Simulation summary

## SrRa₃Te₄ (Cmmm)
r²SCAN results
unit cell volume (16 atoms): 726.1 Å³
volume per atom: 45.38 Å³

## PuTl₂CsI₆ (P1)
r2SCAN+rVV10 results
unit cell volume: 975.0 Å³
number of formula units Z: 2

## IrCoPt₂Si₈ (R3m)
GGA-PBEsol results
unit cell volume (hexagonal axes): 535.1 Å³
number of formula units Z: 3

## Sr₄SbTe₂Cl (I4/mmm)
HSE06 results
unit cell volume (16 atoms): 582.4 Å³

## CoRuAs6 (C2/m)
r²SCAN results
unit cell volume (32 atoms): 584.3 Å³

## yttrium oxide fluoride (P2₁/c)
r²SCAN results
unit cell volume (Z = 4): 170.2 Å³

## OsTa₅ (P4/mmm)
MACE-MPA-0 (machine-learned potential) results
unit cell volume (6 atoms): 104.9 Å³

## HfTiPb₂O₆ (P4/mmm)
LDA results
unit cell volume: 126.9 Å³
number of formula units Z: 1

## ZrLuNO₂ (Pmma)
MACE-MPA-0 (machine-learned potential) results
unit cell volume (Z = 2): 141.4 Å³
volume per atom: 14.14 Å³

## Cd₂B₂SiO₇ (P4̄2₁m)
r²SCAN results
unit cell volume: 239.9 Å³
number of formula units Z: 2

## hexagonal trisodium bismuthide (P6₃/mmc)
GGA-PBEsol results
unit cell volume (8 atoms): 243.6 Å³

## Cs₂CN₂ (C2/m)
SCAN+rVV10 results
unit cell volume: 234.8 Å³
number of formula units Z: 2

## SrAlSnH (P63mc)
r²SCAN results
unit cell volume: 184.2 Å³
number of formula units Z: 2

## MgCaLi₂Cl₆ (R3)
vdW-DF results
unit cell volume (hexagonal axes): 699.0 Å³
number of formula units Z: 3

## KGdSc4S6 (P-3m1)
r²SCAN results
unit cell volume: 240.6 Å³
number of formula units Z: 1

## Mn₂NbHf (P4/mmm)
GGA-PBEsol results
unit cell volume (Z = 1): 57.75 Å³

## Li6UO6 (R-3m)
r²SCAN results
unit cell volume (hexagonal axes): 445.8 Å³
number of formula units Z: 3

## Sr3HfTi2O9 (P-3m1)
MACE-MPA-0 (machine-learned potential) results
unit cell volume: 193.3 Å³
number of formula units Z: 1

## Cu₂CdO₃ (Pmmn)
GGA-PBEsol results
unit cell volume: 141.0 Å³
number of formula units Z: 2

## Mg₆As₂BiSb (Fmm2)
SevenNet-l3i5 (machine-learned potential) results
unit cell volume: 1099 Å³
number of formula units Z: 4

## α-sodium vanadium trioxide
r²SCAN results
unit cell volume: 554.0 Å³
number of atoms in the cell: 40

## Ga5As3Se3 (Cm)
r2SCAN+rVV10 results
unit cell volume: 516.6 Å³
number of formula units Z: 2

## BeLiAs (P4/nmm)
HSE06 results
unit cell volume: 85.80 Å³
number of formula units Z: 2
volume per atom: 14.30 Å³

## CsNaMgSe2 (I-4m2)
vdW-DF3-opt2 results
unit cell volume (Z = 2): 295.1 Å³